At the r²SCAN level, Ca2Pt4CuAl3 in P-4m2 shows a Ca 3d partial density of states at the Fermi level per eV per Ca atom of 0.29, a Pt 5d partial density of states at the Fermi level per eV per Pt atom of 0.18, a Cu 3d partial density of states at the Fermi level per eV per Cu atom of 0.14 and an Al 3p partial density of states at the Fermi level per eV per Al atom of 0.42.